First-principles data

Zr3Si (Pnma, No. 62)
functional: r2SCAN meta-GGA
DOS at the Fermi level: 0.83 per eV per atom

Ba6AgAu2N (R3, No. 146)
functional: r2SCAN meta-GGA
DOS at the Fermi level: 0.73 per eV per atom

EuAl2Ge2 (P-3m1, No. 164)
functional: r2SCAN meta-GGA
DOS at the Fermi level: 0.27 per eV per atom

Hf8Rh2O (C2/m)
functional: r2SCAN meta-GGA
DOS at the Fermi level: 0.82 per eV per atom